Calculated properties

r2SCAN meta-GGA run on CoNb (Pm-3m) finished: unit cell volume = 29.20 Å³, number of formula units Z = 1, volume per atom = 14.60 Å³
DFT (PBEsol) run on Ta3NiO8 (Cm) finished: cell volume V (24 atoms) = 310.7 Å³, volume per atom = 12.95 Å³